At the r²SCAN level, TaRhIrCu in F4̄3m, #216 shows an interband ε2 (0.5 eV) of 56, an interband ε2 (0.75 eV) of 48, an interband ε2 (1 eV) of 44, an interband ε2 (1.25 eV) of 43, an interband ε2 (1.5 eV) of 41 and an interband ε2 (2 eV) of 22.
At the r²SCAN level, Ca₂Cu₃Si in R3̄m, #166 shows an interband ε2 (3 eV) of 5.4 and an interband ε2 (5 eV) of 5.9.
According to r²SCAN, Sr2In17 in R-3m has an interband ε2 (3 eV) of 7.7 and an interband ε2 (5 eV) of 2.3.
At the r2SCAN+rVV10 level, AgIrTe4 in P2/m shows an interband ε2 (0.5 eV) of 21, an interband ε2 (0.75 eV) of 35, an interband ε2 (1 eV) of 29, an interband ε2 (1.25 eV) of 23, an interband ε2 (1.5 eV) of 21 and an interband ε2 (2 eV) of 16.
According to r²SCAN, WPdPt in Imm2, #44 has an interband ε2 (3 eV) of 27 and an interband ε2 (5 eV) of 9.5.
According to r²SCAN, Ba₂Al₂Sn₅ in P4/mmm, #123 has an interband ε2 (3 eV) of 11 and an interband ε2 (5 eV) of 4.2.
According to r²SCAN, Sr3In3Sn8 in Immm has an interband ε2 (3 eV) of 14 and an interband ε2 (5 eV) of 3.8.
At the r²SCAN level, LaRhSn in Pnma shows an interband ε2 (0.5 eV) of 39, an interband ε2 (0.75 eV) of 41, an interband ε2 (1 eV) of 38, an interband ε2 (1.25 eV) of 33, an interband ε2 (1.5 eV) of 23 and an interband ε2 (2 eV) of 14.
According to r²SCAN, Au3Sb in Pnma has an interband ε2 (0.5 eV) of 134, an interband ε2 (0.75 eV) of 89, an interband ε2 (1 eV) of 64, an interband ε2 (1.25 eV) of 49, an interband ε2 (1.5 eV) of 35 and an interband ε2 (2 eV) of 22.
At the r²SCAN level, CaLa2MgNi in P4/mmm shows an interband ε2 (0.5 eV) of 61, an interband ε2 (0.75 eV) of 40, an interband ε2 (1 eV) of 26, an interband ε2 (1.25 eV) of 23, an interband ε2 (1.5 eV) of 18 and an interband ε2 (2 eV) of 17.
At the r²SCAN level, MgPd₅ in Cmmm, #65 shows an interband ε2 (3 eV) of 9.8 and an interband ε2 (5 eV) of 5.0.
According to r²SCAN, Ba₂LaPdO₆ in Fm3̄m, #225 has an interband ε2 (0.5 eV) of 4.2, an interband ε2 (0.75 eV) of 2.0, an interband ε2 (1 eV) of 2.2, an interband ε2 (1.25 eV) of 0.94, an interband ε2 (1.5 eV) of 0.47 and an interband ε2 (2 eV) of 0.16.
According to r²SCAN, YZrNi4 in F-43m has an interband ε2 (3 eV) of 17 and an interband ε2 (5 eV) of 7.3.
At the r²SCAN level, Zr₈Rh₃Ag in P4/mmm, #123 shows an interband ε2 (3 eV) of 15 and an interband ε2 (5 eV) of 9.9.
At the r²SCAN level, NbRh₅Zn₄ in P4/mmm, #123 shows an interband ε2 (3 eV) of 15 and an interband ε2 (5 eV) of 8.2.
According to r²SCAN, YMo₂SiC in Cmcm, #63 has an interband ε2 (3 eV) of 16 and an interband ε2 (5 eV) of 8.9.
At the r²SCAN level, Sr₂Mg₁₅In₂ in R3̄m, #166 shows an interband ε2 (0.5 eV) of 126, an interband ε2 (0.75 eV) of 74, an interband ε2 (1 eV) of 66, an interband ε2 (1.25 eV) of 56, an interband ε2 (1.5 eV) of 46 and an interband ε2 (2 eV) of 19.
At the r²SCAN level, TiCrRhGa in F-43m shows an interband ε2 (0.5 eV) of 16, an interband ε2 (0.75 eV) of 16, an interband ε2 (1 eV) of 10, an interband ε2 (1.25 eV) of 8.1, an interband ε2 (1.5 eV) of 7.2 and an interband ε2 (2 eV) of 26.
At the r²SCAN level, Hf₂AlSn in P2₁/m, #11 shows an interband ε2 (3 eV) of 14 and an interband ε2 (5 eV) of 12.
According to r²SCAN, Ni₉InAl₂ in P4/mmm, #123 has an interband ε2 (0.5 eV) of 35, an interband ε2 (0.75 eV) of 56, an interband ε2 (1 eV) of 59, an interband ε2 (1.25 eV) of 51, an interband ε2 (1.5 eV) of 40 and an interband ε2 (2 eV) of 22.
At the r²SCAN level, Sr2MgAu2Zn in Ibam shows an interband ε2 (3 eV) of 4.7 and an interband ε2 (5 eV) of 4.6.
According to r²SCAN, Na₆PtGe₂ in R3̄m, #166 has an interband ε2 (0.5 eV) of 9.2, an interband ε2 (0.75 eV) of 21, an interband ε2 (1 eV) of 18, an interband ε2 (1.25 eV) of 26, an interband ε2 (1.5 eV) of 16 and an interband ε2 (2 eV) of 5.5.
According to r²SCAN, Ti2MoPt in P4/mmm has an interband ε2 (3 eV) of 18 and an interband ε2 (5 eV) of 12.
According to r2SCAN+rVV10, RhIrBi₆ in P1̄, #2 has an interband ε2 (3 eV) of 18 and an interband ε2 (5 eV) of 6.9.